Computed values

We ran DFT-r2SCAN on HfTaAl2 (space group P4/mmm) and found that its bare conduction-electron plasma energy E_p is 6.06 eV, its lowest plasmon frequency is 17.97 eV, its plasmonic FOM (−Re ε/Im ε) at 633 nm is 0.25, its solar absorptance of an opaque sample is 39 %, its T_vis of a 10 nm film is 29 % and its hyperbolic bandwidth is 0.00 eV.

We ran r2SCAN+rVV10 on the (30-1) surface of MgHg2Cd2Se5 (space group C2) and found that its surface energy σ is 0.43 J m-2.

We ran DFT-r2SCAN on Ag5Al (space group P4/mmm) (-1.5% uniaxial strain along [100]) and found that its lowest q = 0 optical phonon frequency ν_opt (minus sign if imaginary) is 54.71 cm-1.

We ran DFT-PBEsol on MgY3C (space group Pm-3m) and found that its formation energy from the elements is -0.23 eV per atom.

We ran DFT-r2SCAN on TiTaFeIr (space group F-43m) and found that its Debye temperature from elastic wave velocities is 329.0 K.

When BaWF5 (space group C2/c) is calculated with r2SCAN+U, the largest local spin moment inside an integration sphere is 1.47 μ_B, the avg. spin splitting (VBM − 1 eV to VBM) is 0.009 eV, the mean spin-splitting energy over the first 1 eV of the unoccupied bands is 0.004 eV and the altermagnetic stabilisation energy, min E_other − min E_AM is 0.0 meV per magnetic atom.

When Li2AcInO4 (space group I-42m) is calculated with DFT-r2SCAN, the electron effective mass m* is 0.42 m_e.

We ran DFT-r2SCAN on Sc4P3 (space group R-3m) and found that its modulus of rigidity is 50 GPa and its Young's modulus (Y) is 122 GPa.

When Au4Al (space group I4/m) is calculated with DFT-r2SCAN, the absorption cross section per particle volume (C_abs/V) for a small sphere immersed in water, 400 to 700 nm is 25 μm²/μm³ and the absorption cross section per particle volume (C_abs/V) for a small sphere immersed in water, 700 to 1350 nm is 2.3 μm²/μm³.

We ran DFT-r2SCAN on BaRuIrGe2 (space group I-4m2) and found that its elastic stiffness C11 is 183 GPa, its elastic stiffness C12 is 67.5 GPa, its elastic stiffness C13 is 44.7 GPa, its elastic stiffness C33 is 73.7 GPa, its elastic stiffness C44 is 55.4 GPa and its elastic stiffness C66 is 78.8 GPa.

When the (100) surface of yttrium chromate(V) (YCrO4) (space group I41/amd) is calculated with DFT-r2SCAN, the vacuum work function is 5.06 eV.

We ran r2SCAN+U on BiMnInO6 (space group P-31c) and found that its mean atomic spin moment of manganese including its induced spin density is 3 μ_B.

We ran r2SCAN+rVV10 on ZrO2 (001) (tetragonal zirconia structure) covered by NiAl (110) and found that its equilibrium interfacial distance d_0 is 2.00 Å.

We ran DFT-r2SCAN on La6Ge3S14 (space group P3) and found that its electron density-of-states effective mass is 1.5 m_e, its conduction band effective density of states N_c at 300 K is 4.5e+19 cm^-3, its energy difference between the first and second conduction bands is 0.23 eV, its m_h is 2.5 m_e, its density of states effective mass of holes is 3.6 m_e and its N_v at 300 K is 1.7e+20 cm^-3.

When inverse Heusler TiFe2Co is calculated with DFT-r2SCAN, the absorption cross section per particle volume (C_abs/V) for a small sphere immersed in water, 400 to 700 nm is 11 μm²/μm³ and the absorption cross section per particle volume (C_abs/V) for a small sphere immersed in water, 700 to 1350 nm is 4.6 μm²/μm³.

When IrSe2F (space group P3m1) is calculated with r2SCAN+rVV10, the average Bader volume per Ir atom is 18.6 Å³, the average Bader volume per Se atom is 21.7 Å³ and the average Bader volume per F atom is 17.4 Å³.

We ran DFT-r2SCAN on rhodium monotelluride (RhTe) (space group P4/nmm) and found that its intermediate-to-maximum principal plasma frequency ratio is 1, its flat-surface absorptance averaged over the solar spectrum is 47 %, its plasmonic FOM (−Re ε/Im ε) at 1064 nm is 0.00, its R(1064 nm) is 55 % and its difference in reflectivity between polarization directions at a wavelength of 1064 nm is 4 points.

When Hf3CuBi (space group C2/m) is calculated with DFT-r2SCAN, the d_NN(Cu–Cu) is 2.44 Å, the nearest-neighbour Hf–Cu distance is 2.61 Å and the nearest-neighbour Hf–Bi distance is 2.92 Å.

When amorphous Ti0.54Nb0.28Ta0.18O2.23 is calculated with DFT-r2SCAN (remark: a learned potential made the glass), the DC dielectric constant is 28.177.

We ran DFT-HSE06 on Ta5Fe (space group P4/mmm) (-1.2% biaxial strain in the (100) plane) and found that its mean density of states in a window of roughly ±0.2 eV centred on E_F is 0.759 states/eV per atom, its spin polarisation near the Fermi level is 10.15 %, its largest on-site spin moment is 2.498 μ_B, its elastic strain energy is 4.028 meV per atom and its mean biaxial stress (tension positive) is -3.367 GPa.

We ran r2SCAN+rVV10 on face-centered cubic Pt (100) grown on hexagonal MnAs (10-10) and found that its ideal work of separation (W_sep) is 3.36 J m-2, its smallest cross-interface atomic separation is 2.38 Å and its interfacial contact potential is 0.903 eV.

We ran r2SCAN+U on Cu3Ni2RhO6 (space group C2/m) and found that its avg. Bader charge (Cu) is 0.65 e, its avg. Bader charge (Ni) is 1.38 e, its avg. Bader charge (Rh) is 1.61 e and its avg. Bader charge (O) is -1.05 e.

We ran DFT-r2SCAN on Y3CrS6 (space group Pnnm) and found that its Y root mean square displacement (1D RMSD) at 298 K is 0.079 Å, its Cr root mean square displacement (1D RMSD) at 298 K is 0.074 Å and its S root mean square displacement (1D RMSD) at 298 K is 0.079 Å.

We ran r2SCAN+rVV10 with HSE06 band edges on O on S's site in Ba3Sb2S7 (space group C2/c) (site 8f at 0.25 0.1 0.63, in the growth that favours it most) (remark: further charges may be stable) and found that its formation energy at the VBM for charge state 0 is 0.97 eV and its formation energy at the VBM for charge state -1 is 3.04 eV.

When mobile electrons in MgCd4Se5 (space group R3m) is calculated with r2SCAN with spin–orbit coupling, the 300 K Seebeck coefficient when doped to 1e+18 carriers per cubic centimeter is -231 uV/K, the 300 K Seebeck coefficient when doped to 1e+19 carriers per cubic centimeter is -81 uV/K and the 300 K Seebeck coefficient when doped to 1e+20 carriers per cubic centimeter is -20 uV/K.

When Ge3Cl4Br2 (space group P-3m1) (on the lattice of Sn3Cl4Br2) is calculated with DFT-HSE06, the calculated min. direct gap is 3.381 eV.

When SrAs2 (space group P21/m) is calculated with r2SCAN+rVV10, the modulus of rigidity is 26.1 GPa, the Young's modulus (Y) is 66.3 GPa, the Poisson coefficient is 0.27, the theoretical density is 5.16 g/cm³, the bulk modulus under hydrostatic loading is 47.2 GPa and the universal anisotropic index is 1.1.

We ran DFT-r2SCAN on TaCu4Au5 (space group P4/mmm) and found that its number of electrons in occupied 5d states per Ta atom is 4.1, its centre of gravity of the occupied Ta 5d states with respect to the Fermi energy is -2.54 eV, its number of electrons in occupied 3d states per Cu atom is 9.8, its centre of gravity of the occupied Cu 3d states with respect to the Fermi energy is -2.53 eV, its number of electrons in occupied 5d states per Au atom is 9.7 and its centre of gravity of the occupied Au 5d states with respect to the Fermi energy is -5.00 eV.

When Mg3ZnSe4 (space group P-43m) is calculated with NEVPT2, the Co²⁺ ⁴A_2 → ⁴T_1(F) transition energy is 0.742 eV and the energy of the ⁴T_1(⁴P) absorption band of Co²⁺ is 2.30 eV.

When Pt2PdAl (space group P4/mbm) is calculated with DFT-r2SCAN, the lightness in the CIE L*a*b* color space is 80, the a* coordinate in CIELAB color space is -1, the CIELAB b* (+ yellow, − blue) is 2 and the CIELAB chroma is 2.

When cubic BaSe (100) on a hexagonal WSe2 (0001) substrate is calculated with r2SCAN+rVV10 with HSE06 band edges, the valence band offset of BaSe with respect to WSe2 is -0.00895 eV and the conduction band offset of BaSe with respect to WSe2 is 1.24 eV.

We ran DFT-HSE06 on K2VO(P2O7) (space group P4bm) and found that its calculated bandgap is 4.33 eV.